Q: What does PW91 give for the Mn-Zr-Al compound MnZr2Al (Fm-3m, No. 225)?
A: The net magnetic moment is 0.00 μB per formula unit.